Calculated properties

Q: What does DFT (r2SCAN) give for Rb2CoPu3O12 (space group R-3m)?
A: The site-projected magnetic moment of Co is -0.05 Bohr magnetons.

Task: estimate the hybrid DFT (HSE06) result for monoclinic RaGeSi5N8 (space group Cm).
Answer: net spin moment 0.00 μ_B/atom